Computed values

formula & symmetry & theory & L* value & CIELAB a* & color parameter b* & CIELAB chroma \\
\hline
Nb2Fe3Ru & P63/mmc & DFT (r2SCAN) & 82 & 1 & 3 & 3 \\
SrMgAu$_2$Si & I$\bar{4}$m2 & DFT (r2SCAN) & 82 & 0.00 & -1 & 1 \\
Th$_6$C$_3$N$_2$H & C2/m & DFT (r2SCAN) & 64 & -1 & 1 & 2 \\
Ti4GaSnN2 & P-6m2 & DFT (r2SCAN) & 79 & -2 & 4 & 5 \\